Calculated properties

r²SCAN+U gives cubic lanthanum titanium trioxide [Pm-3m, No. 221] a Raman scattering efficiency of the most intense mode of 0 ×10⁻⁹ per cm per sr and a spectrally integrated Raman efficiency (all bands) of 0 ×10⁻⁹ per cm per sr.